[r²SCAN with HSE06 band edges] GeMgSr [#62], germanium vacancy (V_Ge), optimal growth conditions for forming the defect: charge-state +2 formation energy (EF at the VB maximum) = 0.98 eV, charge-state +1 formation energy (EF at the VB maximum) = 1.09 eV, charge-state 0 formation energy (EF at the VB maximum) = 1.42 eV
[r²SCAN with HSE06 band edges] ferroelectric LiTaO3 [R3c], C on O's site, in the growth that favours it most (remark: further charges may be stable): charge-state +4 formation energy (EF at the VB maximum) = -8.91 eV, charge-state +3 formation energy (EF at the VB maximum) = -5.22 eV, charge-state +2 formation energy (EF at the VB maximum) = -1.81 eV, charge-state 0 formation energy (EF at the VB maximum) = 5.09 eV, charge-state -1 formation energy (EF at the VB maximum) = 8.12 eV, charge-state -2 formation energy (EF at the VB maximum) = 11.51 eV
[r²SCAN with HSE06 band edges] beta-Ga2O3 [C2/m], Br on O's site, site 4i at 0.16 0 0.61, in the growth that favours it most (remark: further charges may be stable): charge-state 0 formation energy (EF at the VB maximum) = 3.21 eV
[r²SCAN with HSE06 band edges] germanium, substitutional bromine impurity (Br_Ge), optimal growth conditions for forming the defect (remark: further charges may be stable): charge-state +3 formation energy (EF at the VB maximum) = 3.89 eV, charge-state +2 formation energy (EF at the VB maximum) = 3.43 eV, charge-state +1 formation energy (EF at the VB maximum) = 3.45 eV, charge-state 0 formation energy (EF at the VB maximum) = 3.81 eV, charge-state -1 formation energy (EF at the VB maximum) = 4.20 eV
[r²SCAN with HSE06 band edges] bismuth silicon oxide [#197], phosphorus incorporated on the silicon sublattice (P_Si), optimal growth conditions for forming the defect: charge-state +1 formation energy (EF at the VB maximum) = -2.76 eV, charge-state 0 formation energy (EF at the VB maximum) = 0.84 eV
[r²SCAN with HSE06 band edges] titanium pyroarsenate [#15], arsenic self-interstitial (Asᵢ), optimal growth conditions for forming the defect (remark: further charges may be stable): charge-state +5 formation energy (EF at the VB maximum) = -8.30 eV, charge-state +4 formation energy (EF at the VB maximum) = -6.00 eV, charge-state +3 formation energy (EF at the VB maximum) = -5.47 eV, charge-state +2 formation energy (EF at the VB maximum) = -2.11 eV, charge-state +1 formation energy (EF at the VB maximum) = 0.26 eV
[r²SCAN with HSE06 band edges] Pb(OH)I [Pnma], O vacancy, in equilibrium with the phases into which the crystal would decompose: charge-state +2 formation energy (EF at the VB maximum) = -1.08 eV, charge-state 0 formation energy (EF at the VB maximum) = 1.49 eV, charge-state -1 formation energy (EF at the VB maximum) = 4.96 eV, charge-state -2 formation energy (EF at the VB maximum) = 8.20 eV
[r²SCAN with HSE06 band edges] K2TiO3 [Cmcm], Ba on K's site, in the growth that favours it most (remark: further charges may be stable): charge-state +1 formation energy (EF at the VB maximum) = -3.50 eV
[r²SCAN with HSE06 band edges] Mg2C [Fm-3m], Zn on Mg's site, in the growth that favours it most: charge-state 0 formation energy (EF at the VB maximum) = 0.79 eV
[r²SCAN with HSE06 band edges] barium pyrosulfate [#2], barium vacancy (V_Ba), Wyckoff position 1h (0.5, 0.5, 0.5), at the chemical potential limit most favourable to the defect (remark: further charges may be stable; From another starting structure this defect rearranged the whole cell, so a lower form exists, its energies are upper limits, and its levels may be wrong): charge-state -1 formation energy (EF at the VB maximum) = 3.68 eV, charge-state -2 formation energy (EF at the VB maximum) = 6.85 eV
[r²SCAN+rVV10 with HSE06 band edges] Al₂Cu₂SeTe₃ [#5], magnesium incorporated on the aluminum sublattice (Mg_Al), optimal growth conditions for forming the defect: charge-state 0 formation energy (EF at the VB maximum) = 1.19 eV, charge-state -1 formation energy (EF at the VB maximum) = 1.25 eV
[r²SCAN with HSE06 band edges] orthorhombic perovskite bismuth indate [#33], vanadium incorporated on the indium sublattice, optimal growth conditions for forming the defect: charge-state +2 formation energy (EF at the VB maximum) = -2.88 eV, charge-state +1 formation energy (EF at the VB maximum) = -0.92 eV, charge-state 0 formation energy (EF at the VB maximum) = 1.53 eV, charge-state -1 formation energy (EF at the VB maximum) = 4.70 eV, charge-state -2 formation energy (EF at the VB maximum) = 8.78 eV, charge-state -3 formation energy (EF at the VB maximum) = 12.14 eV
[r²SCAN+rVV10 with HSE06 band edges] Se₆Sn₂Te [#12], tin vacancy (V_Sn), optimal growth conditions for forming the defect: charge-state +2 formation energy (EF at the VB maximum) = 1.53 eV, charge-state +1 formation energy (EF at the VB maximum) = 1.96 eV, charge-state 0 formation energy (EF at the VB maximum) = 1.16 eV, charge-state -1 formation energy (EF at the VB maximum) = 2.33 eV, charge-state -2 formation energy (EF at the VB maximum) = 2.83 eV, charge-state -3 formation energy (EF at the VB maximum) = 3.85 eV
[r²SCAN+rVV10 with HSE06 band edges] Mg₃Se₂Te [#9], lithium incorporated on the magnesium sublattice (Li_Mg), at (0.03, 0.24, 0.5) on Wyckoff site 4a, growth optimized to form this defect (remark: further charges may be stable): charge-state 0 formation energy (EF at the VB maximum) = 1.02 eV, charge-state -1 formation energy (EF at the VB maximum) = 2.12 eV
[r²SCAN with HSE06 band edges] Cu₄P₁₀Sn [#160], oxygen incorporated on the phosphorus sublattice (O_P), 9b site (0.16, 0.84, 0.83), under growth conditions most favorable to the defect (remark: further charges may be stable): charge-state +1 formation energy (EF at the VB maximum) = 1.50 eV, charge-state 0 formation energy (EF at the VB maximum) = 2.38 eV, charge-state -1 formation energy (EF at the VB maximum) = 3.24 eV
[r²SCAN with HSE06 band edges] O₆SbSr₂Y [#14], antimony vacancy (V_Sb), optimal growth conditions for forming the defect (remark: further charges may be stable): charge-state -3 formation energy (EF at the VB maximum) = 14.96 eV, charge-state -4 formation energy (EF at the VB maximum) = 17.34 eV, charge-state -5 formation energy (EF at the VB maximum) = 20.10 eV
[r²SCAN with HSE06 band edges] Nb₂O₈ZnZr [#3], neodymium incorporated on the zinc sublattice (Nd_Zn), optimal growth conditions for forming the defect (remark: further charges may be stable): charge-state +1 formation energy (EF at the VB maximum) = -2.91 eV, charge-state 0 formation energy (EF at the VB maximum) = 1.25 eV
[r²SCAN+rVV10 with HSE06 band edges] GaAlSb2 [R3m], Al vacancy, in the growth that favours it most: charge-state 0 formation energy (EF at the VB maximum) = 2.59 eV, charge-state -1 formation energy (EF at the VB maximum) = 2.62 eV, charge-state -2 formation energy (EF at the VB maximum) = 3.12 eV, charge-state -3 formation energy (EF at the VB maximum) = 3.83 eV
[r²SCAN+rVV10 with HSE06 band edges] 2H-molybdenum disulfide, vanadium incorporated on the molybdenum sublattice, optimal growth conditions for forming the defect: charge-state 0 formation energy (EF at the VB maximum) = 0.39 eV, charge-state -1 formation energy (EF at the VB maximum) = 0.48 eV
[r²SCAN with HSE06 band edges] chalcopyrite magnesium germanium arsenide, germanium-on-magnesium antisite defect (Ge_Mg), optimal growth conditions for forming the defect: charge-state +2 formation energy (EF at the VB maximum) = -0.29 eV, charge-state +1 formation energy (EF at the VB maximum) = 0.47 eV, charge-state 0 formation energy (EF at the VB maximum) = 1.48 eV, charge-state -1 formation energy (EF at the VB maximum) = 3.29 eV, charge-state -2 formation energy (EF at the VB maximum) = 4.89 eV, charge-state -3 formation energy (EF at the VB maximum) = 6.80 eV
[r²SCAN with HSE06 band edges] La₂O₅Ti [#62], manganese incorporated on the titanium sublattice (Mn_Ti), optimal growth conditions for forming the defect (remark: further charges may be stable): charge-state +2 formation energy (EF at the VB maximum) = -1.93 eV, charge-state -1 formation energy (EF at the VB maximum) = 2.99 eV, charge-state -2 formation energy (EF at the VB maximum) = 6.25 eV
[r²SCAN with HSE06 band edges] 2H-barium nickelate [#194], nickel self-interstitial (Niᵢ), optimal growth conditions for forming the defect: charge-state +1 formation energy (EF at the VB maximum) = -0.33 eV, charge-state -1 formation energy (EF at the VB maximum) = 4.33 eV, charge-state -2 formation energy (EF at the VB maximum) = 7.00 eV
[r²SCAN with HSE06 band edges] Sr3Ga2P4 [C2/c], P vacancy, site 8f at 0.16 0.08 0.58, in the growth that favours it most (remark: further charges may be stable): charge-state +3 formation energy (EF at the VB maximum) = 0.49 eV, charge-state +2 formation energy (EF at the VB maximum) = 0.60 eV, charge-state +1 formation energy (EF at the VB maximum) = 0.79 eV, charge-state 0 formation energy (EF at the VB maximum) = 1.69 eV, charge-state -1 formation energy (EF at the VB maximum) = 2.71 eV
[r²SCAN with HSE06 band edges] CuAu-ordered copper indium sulfide [#115], copper-on-indium antisite defect (Cu_In), optimal growth conditions for forming the defect (remark: further charges may be stable): charge-state 0 formation energy (EF at the VB maximum) = 0.81 eV, charge-state -2 formation energy (EF at the VB maximum) = 2.14 eV